DFT results

Q: What does PET-MAD-S 1.6 (machine-learned potential) give for AgAsF6Rb2 in Fm-3m, cubic?
A: The V/N is 17.4 Å3/atom.